Computed values

YLiSe₂ (No. 166) by r²SCAN → Y 4d orbital occupancy per atom 1.8, Se 4p orbital occupancy per atom 4.9, selenium 4p band centre (filled states only, valence band top at zero) -1.86 eV
PtIrRuNi (No. 99) by r²SCAN → Ni 3d orbital occupancy per atom 8.8, centre of gravity of the occupied Ni 3d states with respect to the Fermi energy -1.96 eV, Ru 4d orbital occupancy per atom 7.2, centre of gravity of the occupied Ru 4d states with respect to the Fermi energy -3.34 eV, Ir 5d orbital occupancy per atom 7.8, centre of gravity of the occupied Ir 5d states with respect to the Fermi energy -3.91 eV
AcIn₂KBr₆ (No. 146) by r2SCAN+rVV10 → K 3p orbital occupancy per atom 6.0, potassium 3p band centre (filled states only, valence band top at zero) -12.81 eV, In 5s orbital occupancy per atom 1.9, indium 5s band centre (filled states only, valence band top at zero) -2.12 eV, In 5p orbital occupancy per atom 0.8, Ac 6d orbital occupancy per atom 1.6
CuNdGe₂ (No. 63) by r²SCAN → Ge 4p orbital occupancy per atom 2.9, centre of gravity of the occupied Ge 4p states with respect to the Fermi energy -3.49 eV
RuPaPH (No. 129) by r²SCAN → P 3p orbital occupancy per atom 3.2, centre of gravity of the occupied P 3p states with respect to the Fermi energy -4.75 eV, H 1s orbital occupancy per atom 0.9, centre of gravity of the occupied H 1s states with respect to the Fermi energy -5.34 eV
SnLa₃O (No. 12) by r2SCAN+rVV10 → La 5d orbital occupancy per atom 1.9, centre of gravity of the occupied La 5d states with respect to the Fermi energy -1.90 eV, La 4f orbital occupancy per atom 0.2, centre of gravity of the occupied La 4f states with respect to the Fermi energy -2.09 eV, Sn 5s orbital occupancy per atom 1.4, centre of gravity of the occupied Sn 5s states with respect to the Fermi energy -7.09 eV
PtNi₃La₂Ge₄ (No. 115) by r²SCAN → Pt 5d orbital occupancy per atom 8.9, centre of gravity of the occupied Pt 5d states with respect to the Fermi energy -3.89 eV, Ge 4s orbital occupancy per atom 1.4, centre of gravity of the occupied Ge 4s states with respect to the Fermi energy -8.95 eV, Ge 4p orbital occupancy per atom 3.0, centre of gravity of the occupied Ge 4p states with respect to the Fermi energy -3.33 eV
SnFrS₃ (No. 2) by r2SCAN+rVV10 → Sn 5s orbital occupancy per atom 1.2, tin 5s band centre (filled states only, valence band top at zero) -7.81 eV, Sn 5p orbital occupancy per atom 2.0, S 3p orbital occupancy per atom 4.7, sulfur 3p band centre (filled states only, valence band top at zero) -1.95 eV
ZrSc₂Rb₂Te₆ (No. 12) by r2SCAN+rVV10 → Rb 4p orbital occupancy per atom 6.0, rubidium 4p band centre (filled states only, valence band top at zero) -11.86 eV, Sc 3d orbital occupancy per atom 1.7, Zr 4d orbital occupancy per atom 2.7, Te 5s orbital occupancy per atom 1.8, tellurium 5s band centre (filled states only, valence band top at zero) -10.72 eV
ordered ScSb₀.₇₅As₀.₂₅ (No. 65) by r²SCAN → As 4s orbital occupancy per atom 1.6, centre of gravity of the occupied As 4s states with respect to the Fermi energy -10.87 eV, As 4p orbital occupancy per atom 4.1, centre of gravity of the occupied As 4p states with respect to the Fermi energy -2.76 eV
Zr₃As₂P (No. 164) by r²SCAN → P 3p orbital occupancy per atom 3.8, centre of gravity of the occupied P 3p states with respect to the Fermi energy -4.34 eV
Y2Ni3IrP4 (P-4m2) by r²SCAN → Y 4d orbital occupancy per atom 2.3, centre of gravity of the occupied Y 4d states with respect to the Fermi energy -3.79 eV, Ni 3d orbital occupancy per atom 8.8, centre of gravity of the occupied Ni 3d states with respect to the Fermi energy -2.92 eV, Ir 5d orbital occupancy per atom 7.9, centre of gravity of the occupied Ir 5d states with respect to the Fermi energy -3.85 eV
Os₂NpU₃ (No. 8) by r²SCAN → Np 5f orbital occupancy per atom 4.3, centre of gravity of the occupied Np 5f states with respect to the Fermi energy -1.12 eV, Os 5d orbital occupancy per atom 6.6, centre of gravity of the occupied Os 5d states with respect to the Fermi energy -2.87 eV
MnCoYBaO₅ (No. 99) by r2SCAN+U → Mn 3d orbital occupancy per atom 5.0, centre of gravity of the occupied Mn 3d states with respect to the Fermi energy -4.09 eV, O 2p orbital occupancy per atom 5.1, centre of gravity of the occupied O 2p states with respect to the Fermi energy -3.64 eV
TaZrGe₂Sb₂ (No. 99) by r²SCAN → Zr 4d orbital occupancy per atom 3.3, centre of gravity of the occupied Zr 4d states with respect to the Fermi energy -2.24 eV, Ta 5d orbital occupancy per atom 4.2, centre of gravity of the occupied Ta 5d states with respect to the Fermi energy -2.62 eV, Ge 4s orbital occupancy per atom 1.3, centre of gravity of the occupied Ge 4s states with respect to the Fermi energy -8.90 eV
PtVTa₂N (No. 123) by r²SCAN → N 2p orbital occupancy per atom 4.1, centre of gravity of the occupied N 2p states with respect to the Fermi energy -6.83 eV